Task: estimate the r²SCAN result for Cs2PbGe [P-42c] (temperature: 300).
Answer: lattice thermal conductivity along [001] at 300 K obtained by solving the BTE with r2SCAN force constants 0.21 W/m-K